Computed values

Br4CaHg in C2/m by r²SCAN+rVV10 -> unit-cell volume (12 atoms) 368.4 Å³, volume per atom 30.70 Å³
AsBa3N in P6_3/m by r²SCAN+rVV10 -> unit cell volume (Z = 2) 300.3 Å³, volume per atom 30.03 Å³
CaO6Sc2Ti in R3 by PBE -> volume of the unit cell (hexagonal axes) 364.6 Å³, number of atoms in the cell 30
Ag2CdSnSe4 in I-4 by r²SCAN+rVV10 -> unit cell volume (Z = 2) 441.3 Å³
BeGeP2 in P-4m2 by r²SCAN -> conventional cell volume (Z = 1) 69.88 Å³
hexagonal GaO3Y in P6_3cm by r²SCAN -> volume of the unit cell 368.7 Å³, number of formula units Z 6
PtV3 in Pm-3m by PBEsol -> unit cell volume (Z = 1) 54.52 Å³
Al2BiSb in Pm by PBEsol -> conventional cell volume 122.4 Å³, number of formula units Z 1
ordered Sc0.5Ga0.5N in Pmm2 by r²SCAN -> conventional cell volume (12 atoms) 125.3 Å³, volume per atom 10.44 Å³
Co2CuNb2 in P4/mbm by LDA -> cell volume V (10 atoms) 132.8 Å³
GeSe3Sn in P2_1/c by r²SCAN+rVV10 -> unit cell volume (Z = 4) 549.4 Å³, volume per atom 27.47 Å³
Al7O9 in P2_1/m by r²SCAN -> unit cell volume (Z = 4) 670.1 Å³, volume per atom 10.47 Å³
N3UY in Pnma by PBE -> unit-cell volume (20 atoms) 284.0 Å³
Al2LaLuO6 in P-3m1 by LDA -> cell volume 119.0 Å³, number of formula units Z 1
CaCuFS in P4/nmm by r²SCAN -> volume of the conventional unit cell 120.0 Å³, number of formula units Z 2
Al2Co6Hf3In in Immm by HSEsol (remark: doubtful) -> unit cell volume 350.8 Å³, number of atoms in the cell 24